C26H26Cu2N8O8 (space group P-1, no. 2); r2SCAN+rVV10; 11 component of the elastic stiffness tensor in Voigt notation: 36.0 GPa; 12 component of the elastic stiffness tensor in Voigt notation: 19.9 GPa; 13 component of the elastic stiffness tensor in Voigt notation: 14.7 GPa; 22 component of the elastic stiffness tensor in Voigt notation: 32.3 GPa; 23 component of the elastic stiffness tensor in Voigt notation: 12.1 GPa; 33 component of the elastic stiffness tensor in Voigt notation: 48.1 GPa
LuAsSe (space group Pnma); r²SCAN; 11 component of the elastic stiffness tensor in Voigt notation: 150 GPa; 12 component of the elastic stiffness tensor in Voigt notation: 41.4 GPa; 13 component of the elastic stiffness tensor in Voigt notation: 41.3 GPa; 22 component of the elastic stiffness tensor in Voigt notation: 165 GPa; 23 component of the elastic stiffness tensor in Voigt notation: 57.5 GPa; 33 component of the elastic stiffness tensor in Voigt notation: 156 GPa
MoO6PbSe (space group P-1, no. 2); r²SCAN; 44 component of the elastic stiffness tensor in Voigt notation: 23.7 GPa; 55 component of the elastic stiffness tensor in Voigt notation: 16.3 GPa; 66 component of the elastic stiffness tensor in Voigt notation: 24.2 GPa; 14 component of the elastic stiffness tensor in Voigt notation: 0.2 GPa; 15 component of the elastic stiffness tensor in Voigt notation: -3.4 GPa; 16 component of the elastic stiffness tensor in Voigt notation: -3.9 GPa
chalcopyrite CdP2Si; r²SCAN; 11 component of the elastic stiffness tensor in Voigt notation: 127 GPa; 12 component of the elastic stiffness tensor in Voigt notation: 59.0 GPa; 13 component of the elastic stiffness tensor in Voigt notation: 67.1 GPa; 33 component of the elastic stiffness tensor in Voigt notation: 110 GPa; 44 component of the elastic stiffness tensor in Voigt notation: 57.9 GPa; 66 component of the elastic stiffness tensor in Voigt notation: 54.1 GPa
AgF6RhSr (space group P312, no. 149); r²SCAN; 11 component of the elastic stiffness tensor in Voigt notation: 90.1 GPa; 12 component of the elastic stiffness tensor in Voigt notation: 68.3 GPa; 13 component of the elastic stiffness tensor in Voigt notation: 51.4 GPa; 33 component of the elastic stiffness tensor in Voigt notation: 56.2 GPa; 44 component of the elastic stiffness tensor in Voigt notation: 26.9 GPa; 15 component of the elastic stiffness tensor in Voigt notation: 2.9 GPa
Ca2Cu (space group Pnma, no. 62); r2SCAN+rVV10; 11 component of the elastic stiffness tensor in Voigt notation: 33.9 GPa; 12 component of the elastic stiffness tensor in Voigt notation: 19.7 GPa; 13 component of the elastic stiffness tensor in Voigt notation: 16.5 GPa; 22 component of the elastic stiffness tensor in Voigt notation: 46.5 GPa; 23 component of the elastic stiffness tensor in Voigt notation: 20.0 GPa; 33 component of the elastic stiffness tensor in Voigt notation: 41.9 GPa
(NH4)4(HTeOF3)(HTeSO5F3)(SO4) (space group P1); r2SCAN+rVV10; 45 component of the elastic stiffness tensor in Voigt notation: 0.3 GPa; 46 component of the elastic stiffness tensor in Voigt notation: -0.4 GPa; 56 component of the elastic stiffness tensor in Voigt notation: -0.3 GPa
TlH2PO3 (space group Pna21); r²SCAN; 44 component of the elastic stiffness tensor in Voigt notation: 9.6 GPa; 55 component of the elastic stiffness tensor in Voigt notation: 8.9 GPa; 66 component of the elastic stiffness tensor in Voigt notation: 7.4 GPa
HfNTi3 (space group Pmn2_1, no. 31); r²SCAN; 44 component of the elastic stiffness tensor in Voigt notation: 79.7 GPa; 55 component of the elastic stiffness tensor in Voigt notation: 87.3 GPa; 66 component of the elastic stiffness tensor in Voigt notation: 17.3 GPa
Ag3CaSc2 (space group P4/mmm, no. 123); r²SCAN; 11 component of the elastic stiffness tensor in Voigt notation: 97.2 GPa; 12 component of the elastic stiffness tensor in Voigt notation: 51.5 GPa; 13 component of the elastic stiffness tensor in Voigt notation: 50.8 GPa; 33 component of the elastic stiffness tensor in Voigt notation: 105 GPa; 44 component of the elastic stiffness tensor in Voigt notation: 28.2 GPa; 66 component of the elastic stiffness tensor in Voigt notation: 36.8 GPa
Ba3InRhO6 (space group R-3c); r²SCAN; 11 component of the elastic stiffness tensor in Voigt notation: 180 GPa; 12 component of the elastic stiffness tensor in Voigt notation: 80.9 GPa; 13 component of the elastic stiffness tensor in Voigt notation: 63.3 GPa; 33 component of the elastic stiffness tensor in Voigt notation: 231 GPa; 44 component of the elastic stiffness tensor in Voigt notation: 45.0 GPa; 14 component of the elastic stiffness tensor in Voigt notation: 5.9 GPa
Sr2Pd4AsP3 (space group P-4m2); r²SCAN; 11 component of the elastic stiffness tensor in Voigt notation: 146 GPa; 12 component of the elastic stiffness tensor in Voigt notation: 75.1 GPa; 13 component of the elastic stiffness tensor in Voigt notation: 88.8 GPa; 33 component of the elastic stiffness tensor in Voigt notation: 165 GPa; 44 component of the elastic stiffness tensor in Voigt notation: 43.6 GPa; 66 component of the elastic stiffness tensor in Voigt notation: 30.8 GPa